First-principles data

CuZnVSe4 (I-4, #82) was studied in r2SCAN+rVV10, where its unit cell volume equals 316.4 Å³ and its number of formula units Z equals 2. D022 tantalum trialuminide (I4/mmm, #139) was studied in DFT-r2SCAN, where its unit cell volume equals 125.1 Å³ and its number of formula units Z equals 2. C5A3 (pentacalcium trialuminate) was studied in DFT-r2SCAN, where its unit cell volume (Z = 4) equals 1272 Å³. MnNiN2 (I-42d) was studied in r2SCAN+rVV10, where its unit cell volume (Z = 4) equals 153.1 Å³.